Simulation summary

compound & symmetry & case & functional & remark & result \\
\hline
Sr2Au6GaSi & R-3m & - & r²SCAN & - & unscreened plasma energy of free electrons 4.67 eV; least unscreened plasma energy over polarisations 3.74 eV; lowest plasmon 9.93 eV; plasmonic quality −ε1/ε2 at 633 nm 0.63; sunlight absorbed by an opaque piece 35 %; daylight through a 10 nm film 34 % \\
monoclinic TiGe3 & P21/m & - & r²SCAN & - & energy of formation -0.3 eV per atom \\
monoclinic AgInTeSe & Cc & In antisite on the Ag site, defect formation energy minimized over growth conditions & r²SCAN+rVV10 with HSE06 band edges & further charges may be stable & formation energy with Fermi level in mid gap 0.62 eV \\
monoclinic Ni3OF5 & P21 & - & HSE06 & - & computed band gap 2.8 eV \\
tetragonal Zr5Ge4 & P41212 & - & r²SCAN & - & rms displacement along one axis at 0 K (Zr) 0.035 Å; rms displacement along one axis at 0 K (Ge) 0.039 Å \\
V2MoFe & Fm-3m & - & HISS & - & lowest optical phonon at the zone centre (negative if imaginary) 240.7 cm⁻¹ \\
2H-tungsten diselenide & - & complex of a N atom occupying a Se lattice site and a Re atom occupying a W lattice site & HSE06 & the donor level of Re_W is probably too deep & binding energy (positive if they attract) (Fermi level at the valence band's top) -0.03 eV; binding energy (positive if they attract) (Fermi level at mid-gap) 0.33 eV; binding energy (positive if they attract) (Fermi level at the conduction band's bottom) -0.07 eV; binding energy (positive if they attract) (between neutral defects) 1.06 eV \\
rhombohedral ordered KTa0.5Nb0.5O3 & R3m & SL with (m, n) = (1, 1) & SCAN & - & mean electron mass 0.64 electron masses \\
La2ScIr4Sb3 & P-4m2 & 121Sb Mössbauer spectrum & r²SCAN & - & mean isomer shift against InSb 2.71 mm/s \\
F-43m BP(100)/Fm-3m PbTe(100) junction & - & - & r²SCAN+rVV10 with HSE06 band edges & - & valence offset (film less substrate) -0.30 eV \\
Rb2WCl6 & C2/m & - & GW (G0W0 from r²SCAN) & - & quasiparticle weight at valence top 0.73; quasiparticle weight at conduction bottom 0.74 \\
Ca2MnSbO6 & P21/m & neutral Ca vacancy, site 2e at 0.51 0.25 0.04, Ca-rich & r²SCAN+U & - & change of net moment 2 μB \\
monoclinic ScSeF & C2/m & under biaxial strain of +1.5% in the (001) plane & HSE06+D3 & - & volume 18 Å³ per atom \\
monoclinic Co2Pt6Cu5Ni3 & C2 & - & HSE06 & doubtful: it includes the strain energy of another functional's geometry & energy of formation -0.2 eV per atom \\
orthorhombic LaAgAs2 & Pbcm & - & r²SCAN & - & bulk modulus 73 GPa \\
tetragonal Pt7InGe2 & I4/mmm & - & r²SCAN & - & volume 16 Å³ per atom \\